Computed values

HSEsol run on Al3ZnCu2RhNi in R3m, rhombohedral finished: volume of the unit cell (hexagonal axes) = 299.0 Å³, number of atoms in the cell = 24
r2SCAN+rVV10 run on Sc3AsTe3 in P21/m finished: cell volume V (Z = 2) = 372.7 Å³
DFT-PBE run on CuIrLaGe2 in P4/nmm, tetragonal finished: cell volume = 190.3 Å³, number of formula units Z = 2
r2SCAN+rVV10 run on FeVTe2 in P21/c finished: cell volume V (16 atoms) = 380.6 Å³
DFT-PBEsol run on InPd6La2 in P-3m1, trigonal finished: unit cell volume = 175.4 Å³, number of atoms in the cell = 9
DFT (LDA) run on ScMgS2 in R-3m, rhombohedral finished: volume of the conventional unit cell (hexagonal axes) = 201.5 Å³, number of formula units Z = 3, volume per atom = 16.79 Å³
DFT-HSE06 run on AlSbO4 in P2/c, monoclinic finished: cell volume V (12 atoms) = 119.3 Å³, volume per atom = 9.940 Å³
MACE-MPA-0 (machine-learned potential) run on Sc4CuAg5 in Cmmm finished: unit cell volume = 382.6 Å³, number of atoms in the cell = 20
SevenNet-0 (machine-learned potential) run on As2Pb2O7 in Fd-3m, cubic finished: conventional cell volume (88 atoms) = 1148 Å³, volume per atom = 13.05 Å³
TM run on Al3Cr in P6_3/mmc, hexagonal finished: cell volume = 114.7 Å³, number of formula units Z = 2, volume per atom = 14.34 Å³
DFT-HSE06 run on NiSrSi3 in Fmm2, orthorhombic finished: conventional cell volume (20 atoms) = 337.8 Å³
DFT-r2SCAN run on NbW5Mo4 in P4/mmm finished: conventional cell volume = 159.7 Å³, number of atoms in the cell = 10
DFT-r2SCAN run on Ba2Sr3Pd in C2/m finished: unit cell volume (12 atoms) = 613.2 Å³
PET-MAD-S 1.6+D3(BJ) (machine-learned potential) run on InSbSe3 in R3m, rhombohedral finished: unit-cell volume (hexagonal axes, 15 atoms) = 387.4 Å³, volume per atom = 25.83 Å³
DFT-r2SCAN run on Co3(BO3)2 in Pnnm finished: unit cell volume (22 atoms) = 207.0 Å³, volume per atom = 9.410 Å³
HISS+SOC run on CuNiLa2Ge2 in P-6m2, hexagonal finished: conventional cell volume (Z = 1) = 130.3 Å³
PET-OMat-S (machine-learned potential) run on PdPt2TiSi4 in Pm, monoclinic finished: cell volume V (Z = 1) = 122.9 Å³
DFT-r2SCAN run on Mn4Fe10AlB4 in P-42m finished: unit-cell volume = 395.6 Å³, number of formula units Z = 2
MS2 run on Na7Co2O6 in C2/c finished: volume of the unit cell (60 atoms) = 841.2 Å³
rigid-ion Morse (force field) run on ZnSiO3 in Cm finished: unit cell volume (Z = 4) = 200.7 Å³, volume per atom = 10.04 Å³
DFT-PBEsol run on Si4Ge3Sn in Cm, monoclinic finished: cell volume V = 362.9 Å³, number of formula units Z = 2, volume per atom = 22.68 Å³
MACE-MPA-0+D3(BJ) (machine-learned potential) run on Sn2S3Se in P-1, triclinic finished: cell volume = 276.0 Å³, number of formula units Z = 2, volume per atom = 23.00 Å³
MACE-MPA-0 (machine-learned potential) run on SrTiO3 in P63/mmc finished: unit cell volume (30 atoms) = 380.9 Å³
DFT-r2SCAN run on orthorhombic MgLiN finished: cell volume V = 123.7 Å³, number of formula units Z = 4, volume per atom = 10.31 Å³
DFT-r2SCAN run on CuNa2SbS3 in P2_1/c, monoclinic finished: cell volume V = 619.1 Å³, number of formula units Z = 4
DFT-r2SCAN run on Pd3La in P6_3/mmc, hexagonal finished: unit cell volume = 150.3 Å³, number of formula units Z = 2
DFT (LDA) run on Ni3C in P6_322, hexagonal finished: volume of the unit cell = 73.80 Å³, number of formula units Z = 2, volume per atom = 9.226 Å³
DFT (LDA) run on CaF2-type CoSi2 finished: unit cell volume (12 atoms) = 147.8 Å³, volume per atom = 12.32 Å³
DFT-PBEsol run on MoSi2 in Cmcm, orthorhombic finished: volume of the conventional unit cell = 161.5 Å³, number of atoms in the cell = 12, volume per atom = 13.46 Å³
HISS run on MnCr2Zr in F-43m, cubic finished: volume of the unit cell = 211.4 Å³, number of atoms in the cell = 16
HSE06+D3(BJ) run on Ta2Te3Se in P-3m1 finished: unit-cell volume (12 atoms) = 281.7 Å³
PET-OMat-S (machine-learned potential) run on ordered Sn0.0625Ge0.75Si0.1875 in Pm, monoclinic finished: cell volume (16 atoms) = 381.8 Å³